Simulation summary

[HSE] Pr3Si2O8Cl [No. 15] (remark: 4f levels left out): calculated band gap = 6.77 eV
[r²SCAN] TaWIr3Co3 [No. 38]: calculated band gap = 0.00 eV
[GW (G0W0@r2SCAN)] In2SiTe [No. 122]: calculated band gap = 1.16 eV
[HSE] Li6FeBr8 [No. 139]: calculated band gap = 3.88 eV
[HSE] PbPtS [P213]: calculated band gap = 0.40 eV
[TASK] K2NiF4-type Ca2GeO4, (001) biaxial strain, ε∥ = +1.5%, ε⊥ = 0: calculated band gap = 4.68 eV
[HSE] ZrTa2Se4Te2 [No. 156], with the lattice vectors of ZrPt2Se4Te2: calculated band gap = 0.00 eV
[HISS+SOC] Na2ZnGeTe4 [No. 82]: calculated band gap = 1.95 eV
[SOGGA11] Au2Ni4In2BC [No. 139]: calculated band gap = 0.00 eV
[r2SCAN+U] Na3CoCl6 [No. 2]: calculated band gap = 1.20 eV
[HSE] Li3Mg [No. 225]: calculated band gap = 0.00 eV
[GAM] NbMo4Co [No. 216], with the lattice vectors of NbFe4Co: calculated band gap = 0.00 eV
[PBE0] GeSSe [No. 9]: calculated band gap = 3.83 eV
[HSE] C17H11BCl2F2N2O2 [No. 2]: calculated band gap = 2.21 eV
[r2SCAN+rVV10] In2GaF5 [No. 15]: calculated band gap = 2.41 eV
[HSE] Ag4BeF6 [Cc]: calculated band gap = 2.34 eV